crystal, symmetry, method, result
Au2Pd5Ta, I4/mmm, DFT (r2SCAN), elastic stiffness constant C11 253 GPa; elastic stiffness constant C12 157 GPa; elastic stiffness constant C13 154 GPa; elastic stiffness constant C33 228 GPa; elastic stiffness constant C44 58.1 GPa; elastic stiffness constant C66 88.7 GPa
Hf5Sn6Zr5, Amm2, DFT (r2SCAN), elastic stiffness constant C44 45.8 GPa; elastic stiffness constant C55 53.7 GPa; elastic stiffness constant C66 53.2 GPa
B2CaRh3, P6/mmm, DFT (r2SCAN), elastic stiffness constant C11 353 GPa; elastic stiffness constant C12 143 GPa; elastic stiffness constant C13 110 GPa; elastic stiffness constant C33 429 GPa; elastic stiffness constant C44 102 GPa
Cu2GaBS4, I-4, DFT (r2SCAN), elastic stiffness constant C11 145 GPa; elastic stiffness constant C12 75.2 GPa; elastic stiffness constant C13 81.2 GPa; elastic stiffness constant C33 148 GPa; elastic stiffness constant C44 65.8 GPa; elastic stiffness constant C66 67.0 GPa
SSc4SiTe2, P2/m, DFT (r2SCAN), elastic stiffness constant C11 141 GPa; elastic stiffness constant C12 38.5 GPa; elastic stiffness constant C13 49.3 GPa; elastic stiffness constant C22 141 GPa; elastic stiffness constant C23 51.1 GPa; elastic stiffness constant C33 137 GPa
Cl8Sc5, C2/m, r²SCAN+rVV10, elastic stiffness constant C11 37.9 GPa; elastic stiffness constant C12 15.9 GPa; elastic stiffness constant C13 18.7 GPa; elastic stiffness constant C22 87.2 GPa; elastic stiffness constant C23 18.4 GPa; elastic stiffness constant C33 39.9 GPa
BiCSc4Sn, Cmcm, DFT (r2SCAN), elastic stiffness constant C11 166 GPa; elastic stiffness constant C12 31.9 GPa; elastic stiffness constant C13 45.6 GPa; elastic stiffness constant C22 174 GPa; elastic stiffness constant C23 32.1 GPa; elastic stiffness constant C33 165 GPa
CuC3N3H4Br, P-1, r²SCAN+rVV10, elastic stiffness constant C44 11.5 GPa; elastic stiffness constant C55 27.9 GPa; elastic stiffness constant C66 9.0 GPa; elastic stiffness constant C14 4.1 GPa; elastic stiffness constant C15 29.4 GPa; elastic stiffness constant C16 2.8 GPa